Crystal	Space group	System	Theory	Calculated band gap [eV]
C11H11NO4S	No. 2	-	HSE06 hybrid DFT	3.27
RaAgSF	P4/nmm	-	HSE06 hybrid DFT	2.28
W2MoVTe8	No. 156	+1.5% biaxial strain in the (0001) plane	rev-vdW-DF2	0.00
TiRuCu4	No. 216	-	HSE06 hybrid DFT	0.00